Cs2 F7 Np1 in C2/c
functional: r2SCAN+U
electrons per atom (filled shells, F 2p): 5.5
band centre from the valence band top (filled shells, F 2p): -2.55 eV